Calculated properties

r2SCAN+rVV10 run on Mn3Ni5Be8 in I4/mmm finished: mass density = 6.00 g cm⁻³, ΔE vs. competing phases = 41 meV/atom, cohesion energy = 4.44 eV per atom, density of states at the Fermi level = 0.28 per eV per atom
r2SCAN+U run on Cl1 F5 Fe2 in C2 finished: mass density = 3.73 g cm⁻³, ΔE vs. competing phases = 72 meV/atom
r²SCAN run on Hg1 Se3 Si1 in C222₁ finished: mass density = 5.58 g cm⁻³, ΔE vs. competing phases = 17 meV/atom, cohesion energy = 2.95 eV per atom
r2SCAN+U run on Fe1 O8 Re2 in C2/m finished: mass density = 5.12 g cm⁻³, ΔE vs. competing phases = -35 meV/atom
r²SCAN run on α-UO3 in P-3m1 finished: mass density = 9.29 g cm⁻³, ΔE vs. competing phases = 66 meV/atom, cohesion energy = 6.67 eV per atom; vs lab value: density 8.34 g/cm³ (UO3(I), hexagonal, calculated from X-ray cell, X-ray diffraction)
r²SCAN run on orthorhombic perovskite LaInO₃ finished: mass density = 7.12 g cm⁻³, ΔE vs. competing phases = -31 meV/atom, cohesion energy = 5.77 eV per atom
r²SCAN run on Ba1 H3 Na1 Ni1 in P6₃/mmc finished: mass density = 4.26 g cm⁻³, ΔE vs. competing phases = 43 meV/atom, cohesion energy = 2.83 eV per atom
r2SCAN+rVV10 run on Ir1 Li1 S2 in Pnma finished: mass density = 7.31 g cm⁻³, ΔE vs. competing phases = 35 meV/atom, cohesion energy = 4.70 eV per atom
vdW-DF3-opt2 run on Na1 Nb2 Te4 in P3m1 finished: mass density = 6.35 g cm⁻³, ΔE vs. competing phases = 43 meV/atom, density of states at the Fermi level = 0.63 per eV per atom
r²SCAN run on Bi2 Mg1 Pb1 Te5 in P3m1 finished: mass density = 7.00 g cm⁻³, ΔE vs. competing phases = 23 meV/atom, cohesion energy = 2.75 eV per atom
r²SCAN run on Mg3 Mo1 N4 in I4̄2m finished: mass density = 3.63 g cm⁻³, ΔE vs. competing phases = 40 meV/atom, cohesion energy = 4.70 eV per atom
r2SCAN+rVV10 run on CuPt-ordered InAlP2 in R3m finished: mass density = 3.70 g cm⁻³, ΔE vs. competing phases = 29 meV/atom, cohesion energy = 3.88 eV per atom
r2SCAN+rVV10 run on Na1 O2 Ru1 in P1̄, without spin polarization finished: mass density = 6.19 g cm⁻³, cohesion energy = 4.75 eV per atom
r²SCAN run on Ba1 Cd2 Pb2 in I4/mmm finished: mass density = 8.14 g cm⁻³, ΔE vs. competing phases = 31 meV/atom, cohesion energy = 2.35 eV per atom, density of states at the Fermi level = 0.52 per eV per atom
r²SCAN run on Lu1 N2 Zr2 in Immm finished: mass density = 8.37 g cm⁻³, cohesion energy = 6.63 eV per atom, density of states at the Fermi level = 0.50 per eV per atom
r2SCAN+rVV10 run on Cs10Fe2O3Se5 in P-3m1 finished: mass density = 4.12 g cm⁻³, ΔE vs. competing phases = 17 meV/atom, cohesion energy = 3.41 eV per atom
r²SCAN run on B4 Co1 Rh1 Y2 in Pmn2₁ finished: mass density = 6.63 g cm⁻³, cohesion energy = 6.02 eV per atom, density of states at the Fermi level = 0.14 per eV per atom
r2SCAN+rVV10 run on K₂Cd(SeO₄)₂·2H₂O in P1̄ finished: mass density = 3.52 g cm⁻³, ΔE vs. competing phases = -12 meV/atom, cohesion energy = 3.72 eV per atom
r²SCAN run on Heusler Cu2ZrAl in Fm-3m finished: mass density = 6.82 g cm⁻³, ΔE vs. competing phases = 3 meV/atom, cohesion energy = 4.66 eV per atom, density of states at the Fermi level = 0.30 per eV per atom
r²SCAN run on S3 U1 V1 in Pnma finished: mass density = 6.49 g cm⁻³
r2SCAN+rVV10 run on Cd1 Cs2 Ge4 in Imm2 finished: mass density = 4.06 g cm⁻³, cohesion energy = 2.89 eV per atom
r²SCAN run on Ti6Ag2In in I4/mmm, no spin finished: mass density = 6.48 g cm⁻³, cohesion energy = 4.12 eV per atom, density of states at the Fermi level = 0.693 per eV per atom
r²SCAN run on Li2 O4 Pb1 Si1 in Pmn2₁ finished: mass density = 5.52 g cm⁻³, cohesion energy = 5.09 eV per atom
r²SCAN run on Ir2 Pa2 Sn1 in P4/mbm finished: mass density = 15.01 g cm⁻³, ΔE vs. competing phases = -83 meV/atom, cohesion energy = 6.97 eV per atom, density of states at the Fermi level = 0.62 per eV per atom
r²SCAN run on In3 Li1 in I4/mmm finished: mass density = 6.34 g cm⁻³, cohesion energy = 2.39 eV per atom, density of states at the Fermi level = 0.33 per eV per atom
r²SCAN run on Mn1 Ni2 Zn2 in R3̄m finished: mass density = 8.28 g cm⁻³, ΔE vs. competing phases = 20 meV/atom, density of states at the Fermi level = 0.26 per eV per atom
r²SCAN run on ZrCr4P2 in P42/mnm finished: mass density = 6.32 g cm⁻³, ΔE vs. competing phases = 51 meV/atom, cohesion energy = 4.34 eV per atom, density of states at the Fermi level = 0.08 per eV per atom
r2SCAN+rVV10 run on TlInS2-III in P63/mmc finished: mass density = 6.71 g cm⁻³, ΔE vs. competing phases = -30 meV/atom, cohesion energy = 3.50 eV per atom
GGA-PBE run on Ge1 Hf2 O6 in P4₂/mnm finished: mass density = 8.23 g cm⁻³, ΔE vs. competing phases = 77 meV/atom, cohesion energy = 6.69 eV per atom
r2SCAN+rVV10 run on half-Heusler LuAuSn finished: mass density = 11.48 g cm⁻³, ΔE vs. competing phases = -151 meV/atom, cohesion energy = 4.85 eV per atom
GGA-PBE run on La1 Te1 Y1 in I4/mmm finished: mass density = 6.73 g cm⁻³, ΔE vs. competing phases = 160 meV/atom, cohesion energy = 4.51 eV per atom, density of states at the Fermi level = 0.90 per eV per atom
r²SCAN run on Ag3 In2 Li3 in R3m finished: mass density = 6.78 g cm⁻³, ΔE vs. competing phases = 11 meV/atom, cohesion energy = 2.52 eV per atom, density of states at the Fermi level = 0.30 per eV per atom